First-principles data

- hexagonal Be [P6₃/mmc]: PBEsol unit cell volume (2 atoms) 15.71 Å³
- orthorhombic TaSiCSn [Pmm2]: PET-OMat-S (machine-learned potential) unit cell volume (4 atoms) 68.35 Å³, volume per atom 17.09 Å³
- Heusler MnNi2Sb [Fm-3m]: r2SCAN unit cell volume (Z = 4) 219.5 Å³, volume per atom 13.72 Å³
- CsKH2I4 [I422]: HSE06 unit cell volume 650.3 Å³, number of formula units Z 2